DFT results

formula & symmetry & theory & remark & total magnetic moment per formula unit [μB] \\
\hline
Ac1 Ga1 N1 & No. 166 & r2SCAN+rVV10 & - & 0.00 \\
Mn1 Ni3 Pt4 & No. 99 & DFT-PBEsol & another spin order may be lower & 6.26 \\
Cr3 S2 Sc1 Se4 & No. 2 & DFT-r2SCAN & - & 9.0 \\
Cs1 O8 P2 Ta1 & No. 12 & r2SCAN+rVV10 & - & 0.00 \\